Simulation summary

compound; symmetry; theory; remark; result; measured
Sr3Co2O5Cl2; Imm2; HSE06; -; "electronic contribution to the dielectric constant 4.65; refr. index 2.16; birefringence 0.298; below-bandgap Fresnel reflectance 0.134; optical polarizability 24.1 Å³ per formula unit"; -
Sr3CaF8; I4/mmm; HSE06; -; "electronic contribution to the dielectric constant 2.11; refr. index 1.45; birefringence 0.000; below-bandgap Fresnel reflectance 0.034; optical polarizability 11.9 Å³ per formula unit"; -
AgRhSnS4; Imma; r²SCAN; -; "electronic contribution to the dielectric constant 9.88; ionic dielectric constant ε_ion 3.20; refr. index 3.14; birefringence 0.105; below-bandgap Fresnel reflectance 0.268; optical polarizability 25.4 Å³ per formula unit"; -
Ba3GeO5; R3m; r²SCAN; has imaginary modes; "electronic contribution to the dielectric constant 3.37; refr. index 1.84; birefringence 0.013; below-bandgap Fresnel reflectance 0.087; optical polarizability 18.5 Å³ per formula unit; highest polar LO phonon frequency 763 1/cm"; Ba3GeO5 (tetragonal): refractive index 1.91 (at 589 nm, greatest principal value)
CaVF6; P-1; HSE06; -; "electronic contribution to the dielectric constant 2.16; refr. index 1.47; birefringence 0.013; below-bandgap Fresnel reflectance 0.036; optical polarizability 8.01 Å³ per formula unit"; -
Pr2O2Se; P-3m1; HSE06; -; "electronic contribution to the dielectric constant 4.97; refr. index 2.23; birefringence 0.012; below-bandgap Fresnel reflectance 0.145; optical polarizability 13.7 Å³ per formula unit"; -
YBr3; R-3; r2SCAN and r2SCAN+rVV10; -; "electronic contribution to the dielectric constant 3.31; ionic dielectric constant ε_ion 2.59; refr. index 1.82; birefringence 0.091; below-bandgap Fresnel reflectance 0.085; optical polarizability 14.2 Å³ per formula unit"; -
C2H2N8O3Pb; C2/c; r2SCAN and r2SCAN+rVV10; -; "electronic contribution to the dielectric constant 3.66; ionic dielectric constant ε_ion 9.05; refr. index 1.91; birefringence 0.380; below-bandgap Fresnel reflectance 0.098; optical polarizability 18.7 Å³ per formula unit"; -